[MACE-MPA-0 (machine-learned potential)] Ti₃Mn₈Al in No. 156: unit cell volume (Z = 1) = 150.4 Å³, volume per atom = 12.53 Å³